DFT results

LDA gives Mg4STe3 (Cm) (-2% biaxial strain in the (001) plane) a calculated VBM–CBM gap of 1.90 eV.
r2SCAN gives MoCrNi₁₄ (P4/mmm) a DOS at EF of 1.17 per eV per atom.